{"compound": "AuTi₂ZrN", "space_group": "P4/mmm, #123", "method": "r2SCAN", "ratio of absorption cross-section to particle volume for a small sphere suspended in water at wavelengths of 400 to 700 nm [μm²/μm³]": 16, "ratio of absorption cross-section to particle volume for a small sphere suspended in water at wavelengths of 700 to 1350 nm [μm²/μm³]": 4.5}
{"compound": "Cr₂MoV₃", "space_group": "P4/mmm, #123", "method": "r2SCAN", "ratio of absorption cross-section to particle volume for a small sphere suspended in water at wavelengths of 400 to 700 nm [μm²/μm³]": 8.3, "ratio of absorption cross-section to particle volume for a small sphere suspended in water at wavelengths of 700 to 1350 nm [μm²/μm³]": 4.4}
{"compound": "CeSi", "space_group": "Pnma", "method": "r2SCAN", "ratio of absorption cross-section to particle volume for a small sphere suspended in water at wavelengths of 400 to 700 nm [μm²/μm³]": 13, "ratio of absorption cross-section to particle volume for a small sphere suspended in water at wavelengths of 700 to 1350 nm [μm²/μm³]": 6.1}
{"compound": "PdCo₃", "space_group": "I4/mmm, #139", "method": "r2SCAN", "ratio of absorption cross-section to particle volume for a small sphere suspended in water at wavelengths of 400 to 700 nm [μm²/μm³]": 13, "ratio of absorption cross-section to particle volume for a small sphere suspended in water at wavelengths of 700 to 1350 nm [μm²/μm³]": 3.9}
{"compound": "Pt₃Nb₂", "space_group": "Immm, #71", "method": "r2SCAN", "ratio of absorption cross-section to particle volume for a small sphere suspended in water at wavelengths of 400 to 700 nm [μm²/μm³]": 11, "ratio of absorption cross-section to particle volume for a small sphere suspended in water at wavelengths of 700 to 1350 nm [μm²/μm³]": 4.8}
{"compound": "Cd₄RbAs₂P", "space_group": "R3̄m, #166", "method": "r2SCAN+rVV10", "ratio of absorption cross-section to particle volume for a small sphere suspended in water at wavelengths of 400 to 700 nm [μm²/μm³]": 6.6, "ratio of absorption cross-section to particle volume for a small sphere suspended in water at wavelengths of 700 to 1350 nm [μm²/μm³]": 2.2}
{"compound": "Ni₃TiY₂Ge₄", "space_group": "P4̄m2, #115", "method": "r2SCAN", "ratio of absorption cross-section to particle volume for a small sphere suspended in water at wavelengths of 400 to 700 nm [μm²/μm³]": 16, "ratio of absorption cross-section to particle volume for a small sphere suspended in water at wavelengths of 700 to 1350 nm [μm²/μm³]": 5.0}
{"compound": "MgLa₂Ba", "space_group": "P4mm, #99", "method": "r2SCAN", "ratio of absorption cross-section to particle volume for a small sphere suspended in water at wavelengths of 400 to 700 nm [μm²/μm³]": 26, "ratio of absorption cross-section to particle volume for a small sphere suspended in water at wavelengths of 700 to 1350 nm [μm²/μm³]": 5.2}
{"compound": "Sr2CoHfO6", "space_group": "P4/mmm", "method": "r2SCAN+U", "ratio of absorption cross-section to particle volume for a small sphere suspended in water at wavelengths of 400 to 700 nm [μm²/μm³]": 19, "ratio of absorption cross-section to particle volume for a small sphere suspended in water at wavelengths of 700 to 1350 nm [μm²/μm³]": 7.0}
{"compound": "Pd5AuIn6", "space_group": "Cmmm", "method": "r2SCAN", "ratio of absorption cross-section to particle volume for a small sphere suspended in water at wavelengths of 400 to 700 nm [μm²/μm³]": 24, "ratio of absorption cross-section to particle volume for a small sphere suspended in water at wavelengths of 700 to 1350 nm [μm²/μm³]": 5.1}
{"compound": "In₃Pd₂Sr₂", "space_group": "C2/m, #12", "method": "r2SCAN", "ratio of absorption cross-section to particle volume for a small sphere suspended in water at wavelengths of 400 to 700 nm [μm²/μm³]": 25, "ratio of absorption cross-section to particle volume for a small sphere suspended in water at wavelengths of 700 to 1350 nm [μm²/μm³]": 6.4}
{"compound": "AlCu₂Pd₄La", "space_group": "R3̄m, #166", "method": "r2SCAN", "ratio of absorption cross-section to particle volume for a small sphere suspended in water at wavelengths of 400 to 700 nm [μm²/μm³]": 21, "ratio of absorption cross-section to particle volume for a small sphere suspended in water at wavelengths of 700 to 1350 nm [μm²/μm³]": 4.6}